| formula | space group | functional | result |
|---|---|---|---|
| Zr10Sn3Sb3 | P-62m | DFT-r2SCAN | unit cell volume 362.2 Å³; number of formula units Z 1 |
| Ra2TiTcO6 | Amm2 | DFT-r2SCAN | volume of the unit cell 1092 Å³; number of formula units Z 8; volume per atom 13.65 Å³ |
| ordered Zn$_{0.5}$Hg$_{0.5}$S$_{0.25}$Se$_{0.25}$Te$_{0.5}$ | #42 | vdW-DF3-opt1 | unit cell volume 884.7 Å³; number of atoms in the cell 32 |
| AuNbTi$_{2}$ | #123 | DFT-r2SCAN | volume of the conventional unit cell (Z = 1) 67.96 Å³ |
| AuNi$_{4}$ | #71 | MACE-MPA-0 (machine-learned potential) | unit-cell volume 123.9 Å³; number of atoms in the cell 10 |
| MoRu$_{4}$Y$_{3}$ | #123 | DFT-HSE06 | volume of the conventional unit cell (Z = 1) 144.2 Å³ |
| CdHg4SSe4 | I-4m2 | DFT-r2SCAN | cell volume 573.7 Å³; number of formula units Z 2 |
| BV$_{2}$ | #63 | DFT-r2SCAN | unit-cell volume 125.6 Å³; number of formula units Z 4; volume per atom 10.47 Å³ |
| Cd$_{3}$Se$_{5}$TeZn$_{3}$ | #156 | Stillinger-Weber (force field) | unit cell volume 312.3 Å³; number of formula units Z 1; volume per atom 26.02 Å³ |
| BeCdPb2As4 | I-42m | MACE-MPA-0 (machine-learned potential) | unit cell volume (Z = 2) 429.3 Å³; volume per atom 26.83 Å³ |
| CTaZr | #160 | DFT (LDA) | cell volume V (hexagonal axes) 133.5 Å³; number of atoms in the cell 9 |
| AlInSe$_{3}$ | #169 | r²SCAN+rVV10 | volume of the conventional unit cell (30 atoms) 797.1 Å³; volume per atom 26.57 Å³ |
| BiDy$_{4}$Pt$_{4}$Sb$_{3}$ | #215 | PET-OMat-S (machine-learned potential) | conventional cell volume 293.0 Å³; number of formula units Z 1 |
| CdLi$_{2}$NO$_{3}$P | #31 | DFT-HSE06 | cell volume 175.4 Å³; number of formula units Z 2 |
| Ba$_{2}$O$_{6}$PoZr | #225 | DFT-r2SCAN | cell volume V (40 atoms) 641.2 Å³ |
| LaCd2SbO6 | R3 | DFT-r2SCAN | cell volume (hexagonal axes) 423.3 Å³; number of formula units Z 3 |
| BaBr$_{6}$GeTl$_{2}$ | #14 | r²SCAN+rVV10 | unit cell volume (Z = 2) 682.8 Å³ |
| AgTaI6 | C2/m | PET-OMat-S+D3(BJ) (machine-learned potential) | conventional cell volume 573.6 Å³; number of formula units Z 2; volume per atom 35.85 Å³ |
| AgBiLi$_{2}$S$_{4}$ | #121 | optPBE-vdW | cell volume V (16 atoms) 378.0 Å³ |
| Li12BaHg | Fm-3c | DFT-r2SCAN | volume of the conventional unit cell (Z = 8) 2696 Å³ |
| CaMgPSbSr | #36 | DFT-r2SCAN | cell volume 574.6 Å³; number of formula units Z 4 |
| Au$_{3}$P$_{2}$Tl$_{3}$ | #166 | r²SCAN+rVV10 | conventional cell volume (hexagonal axes) 590.9 Å³; number of formula units Z 3 |
| Au$_{3}$Ba$_{2}$Bi$_{3}$O$_{8}$ | #155 | MACE-MPA-0 (machine-learned potential) | cell volume (hexagonal axes, 48 atoms) 853.8 Å³ |
| iron tetraboride | #71 | DFT-r2SCAN | unit cell volume 72.10 Å³; number of atoms in the cell 10 |
| Br$_{5}$K$_{2}$Pd | #123 | r²SCAN+rVV10 | cell volume V (Z = 2) 505.3 Å³ |
| Ti3CuAg2Al9 | R3 | DFT-PBEsol | cell volume V (hexagonal axes, 45 atoms) 777.6 Å³ |
| B$_{2}$NP | #156 | revPBE | unit cell volume (Z = 1) 35.92 Å³ |
| LaMg$_{2}$N$_{4}$Nb | #152 | DFT-r2SCAN | volume of the unit cell 352.3 Å³; number of formula units Z 3 |
| demicheleite-(I) (bismuth sulfide iodide) | - | rev-vdW-DF2 | unit cell volume 369.7 Å³; number of atoms in the cell 12; volume per atom 30.81 Å³ |
| CrVO4-type O$_{4}$PV | #63 | DFT-r2SCAN | conventional cell volume 258.1 Å³; number of formula units Z 4 |
| CSi5 | Cmc21 | DFT-PBE | volume of the unit cell 432.9 Å³; number of atoms in the cell 24 |
| cubic double perovskite barium zinc tungstate | - | DFT-r2SCAN | cell volume V 538.9 Å³; number of atoms in the cell 40 |